Computed values

1. Sr2TiO(PO4)2 (space group Cc), Li on Sr's site, site 4a at 0 0.38 0.5: r2SCAN with HSE06 band edges (remark: further charges may be stable) emission linewidth at 300 K for electron capture by the 0 charge state 0.81 eV
2. MgGaF5 (space group C2221), Li on Mg's site: r2SCAN with HSE06 band edges (remark: further charges may be stable) emission linewidth at 300 K for electron capture by the 0 charge state 0.88 eV
3. Sr3SnAs4 (space group Pnma), Si atom occupying an As lattice site, site 8d at 0.13 0.53 0.96: r2SCAN+rVV10 with HSE06 band edges emission linewidth at 300 K for electron capture by the 0 charge state 0.26 eV
4. AuAlTe2 (space group Ibam), Pm atom occupying an Au lattice site: r2SCAN+rVV10 with HSE06 band edges (remark: further charges may be stable) PL FWHM (300 K, hole capture, initial charge +1) 0.36 eV
5. Rb2CdCl4 (space group I4/mmm), Ag on Cd's site: r2SCAN+rVV10 with HSE06 band edges emission linewidth at 300 K for electron capture by the 0 charge state 0.53 eV
6. Ga2TeS2 (space group Cc), Co atom occupying a Ga lattice site, site 4a at 0 0.07 0: r2SCAN+rVV10 with HSE06 band edges emission linewidth at 300 K for electron capture by the 0 charge state 0.26 eV
7. Zn2TeSe (space group I-42d), Se on Zn's site: r2SCAN+rVV10 with HSE06 band edges PL FWHM (300 K, hole capture, initial charge -1) 0.50 eV
8. 4H-ZnS (space group P63mc), Zn on S's site, site 2a at 0 0 0.19: HSE (remark: further charges may be stable) PL FWHM (300 K, hole capture, initial charge +1) 0.45 eV